First-principles data

Q: What does PBEsol+DMFT at 600 K with a fixed double counting give for rhombohedral Fe7Mn6 (R-3m)?
A: The smaller of the magnetic-ion shares of the valence and conduction band edge states in DMFT, taken as 0 when no gap exists or a wide band sets it is 0.00 % and the site-averaged persistent magnetic moment μ_Mn in DMFT is 3.33 μB.

Q: What does PBEsol+DMFT at 600 K with a fixed double counting give for tetragonal Ni2ScSi2 (I4/mmm)?
A: The smaller of the magnetic-ion shares of the valence and conduction band edge states in DMFT, taken as 0 when no gap exists or a wide band sets it is 0.00 %.

Q: What does PBEsol+DMFT at 600 K with a fixed double counting give for L21 Ru2SiV (double counting: fixed, bands: pbesol, kelvin: 600)?
A: The smaller of the magnetic-ion shares of the valence and conduction band edge states in DMFT, taken as 0 when no gap exists or a wide band sets it is 0.00 %.

Task: estimate the PBEsol+DMFT at 600 K with a fixed double counting result for cubic C16MnSc3Ti12 (Im-3m) (double counting: fixed, bands: pbesol, kelvin: 600).
Answer: smaller of the magnetic-ion shares of the valence and conduction band edge states in DMFT, taken as 0 when no gap exists or a wide band sets it 0.00 %

Q: What does PBEsol+DMFT at 600 K with a fixed double counting give for Co2ZrAl (Fm-3m) (double counting: fixed, bands: pbesol, kelvin: 600)?
A: The smaller of the magnetic-ion shares of the valence and conduction band edge states in DMFT, taken as 0 when no gap exists or a wide band sets it is 0.00 %.

Q: What does r2SCAN+DMFT at 600 K with a fixed double counting give for tetragonal AuFePd6 (I41/amd)?
A: The smaller of the magnetic-ion shares of the valence and conduction band edge states in DMFT, taken as 0 when no gap exists or a wide band sets it is 0.00 % and the site-averaged persistent magnetic moment μ_Fe in DMFT is 3.05 μB.

Q: What does r2SCAN+DMFT at 600 K give for hexagonal CMn5Si3 (P63/mcm) (double counting: following, bands: r2scan, kelvin: 600)?
A: The smaller of the magnetic-ion shares of the valence and conduction band edge states in DMFT, taken as 0 when no gap exists or a wide band sets it is 0.00 %.

Q: What does r2SCAN+DMFT at 600 K with a fixed double counting give for rhombohedral Co2Fe6Hf2Sn3Ti3 (R-3m) (double counting: fixed, bands: r2scan, kelvin: 600)?
A: The smaller of the magnetic-ion shares of the valence and conduction band edge states in DMFT, taken as 0 when no gap exists or a wide band sets it is 0.00 %.

Task: estimate the PBEsol+DMFT at 600 K with a fixed double counting result for Pr2Mn2Co15 (R-3m) (remark: 4f levels left out; 4f moments left out).
Answer: smaller of the magnetic-ion shares of the valence and conduction band edge states in DMFT, taken as 0 when no gap exists or a wide band sets it 0.00 % and site-averaged persistent magnetic moment μ_Mn in DMFT 3.33 μB

Task: estimate the r2SCAN+DMFT at 600 K with a fixed double counting result for triclinic Al13Mn2 (P-1).
Answer: smaller of the magnetic-ion shares of the valence and conduction band edge states in DMFT, taken as 0 when no gap exists or a wide band sets it 0.00 % and site-averaged persistent magnetic moment μ_Mn in DMFT 0.36 μB

Q: What does r2SCAN+DMFT at 600 K with a fixed double counting give for Na4PbTi3(CN2)8 (R-3m) (double counting: fixed, bands: r2scan, kelvin: 600)?
A: The smaller of the magnetic-ion shares of the valence and conduction band edge states in DMFT, taken as 0 when no gap exists or a wide band sets it is 0.00 %.

Q: What does PBEsol+DMFT at 600 K with a fixed double counting give for tetragonal CoGe4Mn3Pr2 (P-4m2) (remark: 4f levels left out)?
A: The smaller of the magnetic-ion shares of the valence and conduction band edge states in DMFT, taken as 0 when no gap exists or a wide band sets it is 0.00 %.